crystal, space group, theory, volume per atom [Å3/atom]
Ta3AgAu, "Cm, #8", r²SCAN, 17.5
LaAg4, "I4/mmm, #139", r²SCAN, 21.9
TlCuOsCl6, "C2, #5", r2SCAN+rVV10, 26.1
YNi2In, "R-3m, #166", BLYP, 19.2